DFT results

cubic Ca2Ge, Vac_Ca by r²SCAN with HSE06 band edges (remark: further charges may be stable) -> trap depth Ec − Et (2+/−) 0.61 eV, trap level Et − Ev (−/2−) 0.47 eV, trap depth Ec − Et (−/2−) 0.56 eV
orthorhombic Pb2SnSTe2 (space group No. 44) by BLYP -> calculated energy band gap 0.37 eV
Ba2TiSnO6 (space group Fm-3m), holes by r²SCAN + spin-orbit coupling -> S (900 K, doping 1e+18 cm⁻³) 847 μV K⁻¹, S (900 K, doping 1e+19 cm⁻³) 649 μV K⁻¹, S (900 K, doping 1e+20 cm⁻³) 451 μV K⁻¹, S (900 K, doping 1e+21 cm⁻³) 254 μV K⁻¹
Ti2Ga on 3C-SiC(001) by r²SCAN with HSE06 band edges (remark: this method failed its lab check) -> n-type Schottky barrier height -0.14 eV, p-type Schottky barrier height 2.36 eV
triclinic Pr5Si2O17Se3F (space group No. 2), Vac_O, site 2i at 0.35 0.69 0.32 by r²SCAN with HSE06 band edges (remark: further charges may be stable; 4f levels left out) -> trap level Et − Ev (2+/0) 3.54 eV, trap depth Ec − Et (2+/0) 2.04 eV
tetragonal Al2PtRhFe2Ti2 (space group No. 115) by DFT (r2SCAN) -> Rh local moment -0.06 μB, Pt local moment 0.05 μB
C14H14CoN2O4 (space group P-1) by r²SCAN+rVV10 -> B/G 2.30, longitudinal wave velocity 4.34 km s⁻¹, transverse wave speed cT 2.28 km s⁻¹, average elastic wave velocity vm 2.55 km s⁻¹, θD 359 K, κ_min 1.1 W/(m K)
trigonal MgSr2BaSi2O8 (space group No. 164) by HSE06+BSE -> exciton binding energy (lowest direct state) 0.790 eV, photon energy of the first optically allowed exciton resonance 6.021 eV, refractive index at λ = 589 nm from the Bethe–Salpeter equation 1.830
tetragonal Rh2ThB2C (space group No. 139), CB electrons by r²SCAN + spin-orbit coupling (remark: The undoped crystal's own electrons and holes change the coefficient by 10 μV/K or more up to 10²¹ per cm³ at 300 K, up to 10²¹ at 600 K and up to 10²¹ at 900 K, and the second set's often at heavier doping and lower temperature too. Those values, of which some even have their sign reversed, hang on the overlap, and on giving electrons and holes the same relaxation time. r2SCAN can close a real gap) -> S (900 K, doping 1e+18 cm⁻³) -3 μV K⁻¹, S (900 K, doping 1e+19 cm⁻³) -3 μV K⁻¹, S (900 K, doping 1e+20 cm⁻³) -3 μV K⁻¹, S (900 K, doping 1e+21 cm⁻³) -3 μV K⁻¹
rhombohedral ScYN2 (space group No. 166) by DD-r²SCANH -> calculated maximum gap around the Fermi energy 0.985 eV, calculated HOMO-LUMO energy gap ΔEHL 0.985 eV
tetragonal Ir4Ta3LiSb4 (space group No. 121) by DFT (r2SCAN) -> conduction-band effective mass parallel to the ab plane 0.66 m0, c-axis electron effective mass 0.33 m0
tetragonal Ti5Te4 (space group No. 87), (1 0 1) surface, 13.8 Å film by DFT-LDA -> calculated energy band gap 0.00 eV
monoclinic ULi2Rb2Se4 (space group No. 12) by r²SCAN+rVV10 -> shortest Li–Se distance 2.54 Å, shortest U–Se distance 2.83 Å, shortest Rb–Se distance 3.50 Å
monoclinic PuB2O6 (space group No. 5) by r²SCAN+rVV10 -> cell volume per atom 12.6 Å³ per atom
rhombohedral Ni12SrB6 (space group No. 166) by DFT (r2SCAN) -> Sr-4d N(EF) per eV per Sr atom 0.17, Ni-3d N(EF) per eV per Ni atom 0.53, B-2p N(EF) per eV per B atom 0.27
trigonal Fe2Si (space group No. 164) by DFT (r2SCAN) -> ΔVZP/V_static 0.71 % of volume, volume V at room temperature 10.69 Å³ per atom, crystal density (300 K) 7.24 g/cm3, static-lattice bulk modulus 234 GPa, modulus of hydrostatic compression at a temperature of 0 K 226 GPa, modulus of hydrostatic compression at a temperature of 300 K 219 GPa; vs experiment: Fe2Si (phase not stated): density 7 g/cm³
cubic IrCoMo6 (space group No. 200) by DFT (r2SCAN) -> magnetic moment per atom 0.35 μB per atom
tetragonal ZnRb3H5 (space group No. 140), positive charge carriers (holes) by HSE06 + spin-orbit coupling -> peak τ-scaled power factor σS²/τ at room temperature 4.0 ×10¹⁰ W/(m K² s), peak τ-scaled power factor σS²/τ at 600 K 10 ×10¹⁰ W/(m K² s), peak τ-scaled power factor σS²/τ at 900 K 15 ×10¹⁰ W/(m K² s)
MnNi14Ge (space group P4/mmm) by DFT (r2SCAN) -> resistivity × MFP, worst axis 10.9 ×10⁻¹⁶ Ω m², charge-current spin polarization Pj 64 %
YbBi2O4I (space group P4/mmm), at 600 K by DFT (r2SCAN) -> upper cut-off frequency enclosing 50% of the integrated spectral thermal conductivity κ(ω) for 100 nm grains 72 cm^-1, upper cut-off frequency enclosing 90% of the integrated spectral thermal conductivity κ(ω) for 100 nm grains 319 cm^-1
cubic ZnCuNiMg (space group No. 216), at 2.5 GPa by DFT-LDA -> lowest zone-center optical phonon frequency (negative if imaginary) 165.9 cm^-1
fcc Sr by rev-vdW-DF2 -> magnetic moment per atom 0.00 μB per atom
rhombohedral ZnPd4CaSb2 (space group No. 166) by DFT (r2SCAN) -> ΔEf -0.60 eV/atom
ZrPtCuSi2 (space group I-4m2) by DFT (r2SCAN) -> elastic tensor component C11 254 GPa, elastic tensor component C12 120 GPa, elastic tensor component C13 140 GPa, elastic tensor component C33 313 GPa, elastic tensor component C44 91.3 GPa, elastic tensor component C66 79.7 GPa
HfSnS3 (space group Pnma), Ho on Sn's site, in the growth that favours it most by r²SCAN+rVV10 with HSE06 band edges -> formation energy (EF = Eg/2) 0.83 eV
ZrTi4Mn5 (space group P4/mmm) by DFT (r2SCAN) -> Fermi-level density of states 0.90 per eV per atom
monoclinic Sn2Au9Ca3 (space group No. 12), (0 0 1) surface, 13.4 Å film by PET-MAD-S 1.6 (machine-learned potential) -> surface energy 0.95 J/m^2
monoclinic CaSb10O10S6 (space group No. 15), Vac_S, site 8f at 0.2 0.48 0.97 by r²SCAN with HSE06 band edges (remark: further charges may be stable; The perfect crystal gains by a distortion that a defect or a carrier set off in another calculation, so it is probably unstable at 0 K, and these numbers are for the undistorted form) -> trap level Et − Ev (2+/0) 1.14 eV, trap depth Ec − Et (2+/0) 1.37 eV
cubic NbMnF6 (space group No. 225) by hybrid DFT (HSE06) -> maximum magnitude of the atomic-sphere moment μ(Mn) 4.26 μB, maximum magnitude of the atomic-sphere moment μ(Nb) 0.48 μB
monoclinic NbSr2N3 (space group No. 15), Nb_i by r²SCAN with HSE06 band edges -> unpaired electron number in the q = +5 state 0.00, unpaired electron number in the q = +3 state 0.00, unpaired electron number in the q = +2 state 1, unpaired electron number in the q = 0 state 1, unpaired electron number in the q = -1 state 0.00
monoclinic HfO2, Sr_Hf–Ba_Hf center by PBE0 (remark: the host may rearrange around Ba_Hf–Sr_Hf(0); the host may rearrange around Ba_Hf(0); the host may rearrange around Sr_Hf(0)) -> pairing energy for Ba_Hf[0] + Sr_Hf[0] ⇌ (Ba_Hf-Sr_Hf)[0] (> 0 is attractive) 1.80 eV
monoclinic NbMg2N3 (space group No. 15) by MS2 -> magnetic moment per atom 0.00 μB per atom